First-principles data

(111)-oriented intermetallic CaPuPb6 surface (No. 225), slab: large by RPBE => adsorption energy of H by RPBE 0.45 eV, adsorption energy of CO by RPBE -0.64 eV, adsorption energy of H less that of CO by RPBE 1.09 eV
lithium copper hafnium bromide LiCuHfBr6 (No. 146), [1-100]–[0001] shear strain: +1.5% by PET-OMat-S+D3(BJ) (machine-learned potential) => lowest optical phonon at the zone centre (negative if imaginary) 47.28 cm⁻¹
SrLaMgTaO6 (No. 7), T = 300 K by r2SCAN => cubic forces at classical thermal displacements percent of harmonic 14, four phonon percent of heat carrying phonons scattering 6, tunnelling percent of conductivity 14
C15 SrRh2 by r2SCAN => nearest neighbours (Rh–Rh) 2.72 Å, nearest neighbours (Sr–Rh) 3.19 Å
NiAl2S4 (P4122) by r2SCAN => electrons per atom (filled shells, Ni 3d) 8.5, band centre from the valence band top (filled shells, Ni 3d) -2.30 eV, electrons per atom (filled shells, Al 3p) 1.6, electrons per atom (filled shells, S 3p) 4.8, band centre from the valence band top (filled shells, S 3p) -3.35 eV
ZrTeSe4 (No. 10) by r²SCAN+rVV10 and r²SCAN => mean longitudinal polar phonon 23 meV
KFeCl3 (Pnma), at 300 K by r²SCAN+U => cubic forces at classical thermal displacements percent of harmonic 25, four phonon percent of heat carrying phonons scattering 11, tunnelling percent of conductivity 23
tungsten molybdenum selenide WMoSe4 (No. 35), F_Se defect, Wyckoff 4e, fractional coordinates (0, 0.12, 0.33), defect formation energy minimized over allowed chemical potentials by r²SCAN+rVV10 with HSE06 band edges => formation energy with Fermi level in mid gap 1.62 eV